Computed values

crystal; space group; theory; total magnetic moment per formula unit [μB]
BCo3FeY; P6/mmm; r2SCAN; 0.00
Co5Pt4; P4/mmm; r2SCAN; 11.66